Simulation summary

When KTh2Sb4Te2 (I4/mmm) is calculated with r2SCAN+rVV10, the density is 7.13 g/cm³, the energy above competing phases is 12 meV/atom, the cohesive energy is 4.31 eV/atom and the states at Fermi level is 0.20 per eV per atom.
We ran r2SCAN+U on CrSi2O6 (#136) and found that its largest atomic moment is 1.77 μB, its magnetisation is 0.31 T and its lead of parallel spins over the best other order is 2 meV per magnetic atom.
We ran r2SCAN on H-phase Ti2CS and found that its formation energy is -1.47 eV/atom.
When B2NP (#156) is calculated with PBEsol, the formation energy is -0.34 eV/atom.
When Ag2TiBr6 (#148) is calculated with DD-RSH-CAM with spin-orbit coupling, the calculated band gap is 2.92 eV.
When BaBNF2 (P321) is calculated with r2SCAN, the formation energy is -3.02 eV/atom.
When stibnite-type Bi2S3 is calculated with r2SCAN+D4, the density is 6.75 g/cm³ and the energy above competing phases is -83 meV/atom. Experimentally, it has a density of 6.78 g/cm³ (bismuthinite).
When K2CuBr4 (#123) is calculated with PBEsol, the lowest optical phonon at the zone centre (negative if imaginary) is 46.73 cm⁻¹.
When InGaAlN3 (#156) (+1.5% biaxial strain in the (11-20) plane, other dimensions held) is calculated with PBE, the static dielectric constant is 71.9.
When RbY2CuSe4 (#63) is calculated with r2SCAN, the density is 5.06 g/cm³, the energy above competing phases is -21 meV/atom and the cohesive energy is 4.63 eV/atom.
We ran HSE06 on B3 AlSb (+3% uniaxial strain along [110], other dimensions held) and found that its calculated smallest direct gap is 1.980 eV. In the lab, unstrained AlSb (zincblende, F-43m) shows a smallest direct gap of 2.3 eV (295 K, critical point E0, electroreflectance).
When RbAgHfTe3 (P21/m) is calculated with r2SCAN+rVV10, the density is 6.57 g/cm³ and the cohesive energy is 3.94 eV/atom.